{"compound": "silicon(111)/Nb₂AlC interface", "method": "r2SCAN with HSE06 band edges", "remark": "this method failed its lab check", "Schottky barrier to the conduction band [eV]": 0.40, "Schottky barrier to the valence band [eV]": 0.72}